non-crystalline SnGaInOx (Sn:Ga:In = 77:12:11) by r2SCAN with HSE06's shift (remark: a learned potential made the glass) => calculated Tauc gap 2.232 eV, refractive index (633 nm) 2.070
amorphous Hf62Zr21Al17 oxide by r2SCAN with HSE06's shift (remark: a learned potential made the glass) => calculated Tauc gap 5.292 eV, refractive index (633 nm) 2.089
non-crystalline Ta0.7Si0.17Hf0.13O2.35 by r2SCAN with HSE06's shift (remark: a learned potential made the glass) => calculated Tauc gap 4.810 eV, refractive index (633 nm) 1.979
non-crystalline lanthanum aluminum hafnium oxynitride (Al/(La+Al+Hf) = 0.15, Hf/(La+Al+Hf) = 0.13, N/(N+O) = 0.41) by r2SCAN with HSE06's shift (remark: a learned potential made the glass) => calculated Tauc gap 3.112 eV, refractive index (633 nm) 2.329